We ran PET-MAD-S 1.6 (machine-learned potential) on Li2Al2Se3S (C2) and found that its unit cell volume is 357.5 Å³ and its number of atoms in the cell is 16.
When orthorhombic Sn₄CGe₃ (Amm2) is calculated with PET-OMAD-S (machine-learned potential), the unit cell volume is 400.8 Å³, the number of formula units Z is 2 and the volume per atom is 25.05 Å³.